| Crystal | Symmetry | Method | Remark | Result |
|---|---|---|---|---|
| Ca2ZnO3 | P21/m | SevenNet-l3i5 (machine-learned potential) | - | mean atomic volume 12.8 Å3/atom |
| 1L-Bi2Se3 on a TiTe2 electrode | - | r2SCAN+rVV10 with HSE06 band edges | this method failed a lab check: a barrier's change between two contacts, against spectra | Schottky barrier to the valence band 1.292 eV |